With r2SCAN+U+rVV10, we obtain for monoclinic LiCrBr4 [P2/m, monoclinic] (T/K = 300) a median speed of heat-carrying phonons along the lowest-κ direction of 1.2 km/s and a median phonon scattering time for heat-carrying modes in the direction of poorest heat conduction of 18 ps.